Simulation summary

La5Cu2Sb (space group I4/mcm) / r²SCAN / absolute value of eQV_zz/h at the antimony nucleus: 115 MHz / highest ν_NQR(Sb): 34.5 MHz
Ni2Cu2Ga (space group C2/m) / r²SCAN / absolute value of eQV_zz/h at the copper nucleus: 6.31 MHz / highest ν_NQR(Cu): 3.55 MHz / principal EFG component Vzz at the Ga site: 2.59 ×10²¹ V/m² / asymmetry parameter η of the Ga EFG tensor: 0.58 / absolute value of eQV_zz/h at the gallium nucleus: 10.7 MHz / highest ν_NQR(Ga): 5.65 MHz
Ca2MgSn2 (space group P4/mbm) / r²SCAN / absolute value of eQV_zz/h at the magnesium nucleus: 7.30 MHz / highest ν_NQR(Mg): 2.19 MHz / principal EFG component Vzz at the Sn site: -16.5 ×10²¹ V/m² / asymmetry parameter η of the Sn EFG tensor: 0.52
CsBiCdI6 (space group P312) / r²SCAN+rVV10 / absolute value of eQV_zz/h at the iodine nucleus: 531 MHz / highest ν_NQR(I): 147 MHz
Nb2Ni2In (space group P4/mbm) / r²SCAN / absolute value of eQV_zz/h at the nickel nucleus: 12.0 MHz / highest ν_NQR(Ni): 6.03 MHz / principal EFG component Vzz at the In site: 9.61 ×10²¹ V/m² / asymmetry parameter η of the In EFG tensor: 0.00 / absolute value of eQV_zz/h at the indium nucleus: 179 MHz / highest ν_NQR(In): 29.9 MHz
Y3GeN2 (space group P63/mmc) / r²SCAN / absolute value of eQV_zz/h at the nitrogen nucleus: 0.105 MHz / highest ν_NQR(N): 0.079 MHz
ScCoAs2 (space group P4/nmm) / r²SCAN / absolute value of eQV_zz/h at the cobalt nucleus: 1.06 MHz / highest ν_NQR(Co): 0.228 MHz
SrCuScSe3 (space group P2_1/m) / r²SCAN / absolute value of eQV_zz/h at the copper nucleus: 6.13 MHz / highest ν_NQR(Cu): 3.16 MHz / principal EFG component Vzz at the Sc site: -1.06 ×10²¹ V/m² / asymmetry parameter η of the Sc EFG tensor: 0.46 / absolute value of eQV_zz/h at the scandium nucleus: 5.66 MHz / highest ν_NQR(Sc): 1.19 MHz
Sr2Ni3CuSn4 (space group P-4m2) / r²SCAN / absolute value of eQV_zz/h at the copper nucleus: 6.04 MHz / highest ν_NQR(Cu): 3.02 MHz
SrCu2 (space group I4_1/amd) / r²SCAN / absolute value of eQV_zz/h at the copper nucleus: 23.1 MHz / highest ν_NQR(Cu): 11.6 MHz
K2Ni(CO3)2·4H2O (space group P2_1/c) / r²SCAN+U+rVV10 / absolute value of eQV_zz/h at the nickel nucleus: 4.61 MHz / highest ν_NQR(Ni): 2.49 MHz / principal EFG component Vzz at the C site: 2.97 ×10²¹ V/m² / asymmetry parameter η of the C EFG tensor: 0.10
HfGeSe4 (space group Cmc2_1) / r²SCAN+rVV10 / absolute value of eQV_zz/h at the germanium nucleus: 65.3 MHz / highest ν_NQR(Ge): 10.9 MHz
La2NiRu (space group P2_1/m) / r²SCAN / absolute value of eQV_zz/h at the ruthenium nucleus: 66.6 MHz / highest ν_NQR(Ru): 18.0 MHz
Ba2VBr6 (space group P2_1/c) / r²SCAN+U+rVV10 / absolute value of eQV_zz/h at the vanadium nucleus: 1.57 MHz / highest ν_NQR(V): 0.305 MHz
NaLi2MnH6 (space group R3) / r²SCAN / absolute value of eQV_zz/h at the manganese nucleus: 93.7 MHz / highest ν_NQR(Mn): 27.7 MHz
VFeRu (space group P-3m1) / r²SCAN / absolute value of eQV_zz/h at the ruthenium nucleus: 27.8 MHz / highest ν_NQR(Ru): 8.35 MHz
BaCa2Au (space group Immm) / r²SCAN / absolute value of eQV_zz/h at the calcium nucleus: 2.00 MHz / highest ν_NQR(Ca): 0.426 MHz
CsAg2TaTe4 (space group Ama2) / r²SCAN+rVV10 / absolute value of eQV_zz/h at the tantalum nucleus: 309 MHz / highest ν_NQR(Ta): 60.4 MHz
C8H5NOS2 (space group Pna2_1) / r²SCAN+rVV10 / absolute value of eQV_zz/h at the nitrogen nucleus: 4.43 MHz / highest ν_NQR(N): 3.57 MHz
Na2Er2B2TeO10 (space group P21/c) / r²SCAN / absolute value of eQV_zz/h at the boron nucleus: 2.63 MHz / highest ν_NQR(B): 1.35 MHz / principal EFG component Vzz at the Te site: 15.5 ×10²¹ V/m² / asymmetry parameter η of the Te EFG tensor: 0.29
RbBr·H2O (space group Pmma) / r²SCAN+rVV10 / absolute value of eQV_zz/h at the oxygen nucleus: 8.75 MHz / highest ν_NQR(O): 2.38 MHz / principal EFG component Vzz at the H site: 3.79 ×10²¹ V/m² / asymmetry parameter η of the H EFG tensor: 0.12 / absolute value of eQV_zz/h at the hydrogen nucleus: 0.262 MHz / highest ν_NQR(H): 0.204 MHz
HoNi2Ge2 (space group I4/mmm) / r²SCAN / absolute value of eQV_zz/h at the germanium nucleus: 35.1 MHz / highest ν_NQR(Ge): 5.86 MHz
KCuHgBr4 (space group P2_1/m) / r²SCAN+rVV10 / absolute value of eQV_zz/h at the copper nucleus: 37.5 MHz / highest ν_NQR(Cu): 19.1 MHz
K2SrMgCl6 (space group P2_1/c) / r²SCAN+rVV10 / absolute value of eQV_zz/h at the strontium nucleus: 3.92 MHz / highest ν_NQR(Sr): 0.610 MHz / principal EFG component Vzz at the Mg site: 0.185 ×10²¹ V/m² / asymmetry parameter η of the Mg EFG tensor: 0.40 / absolute value of eQV_zz/h at the magnesium nucleus: 0.888 MHz / highest ν_NQR(Mg): 0.259 MHz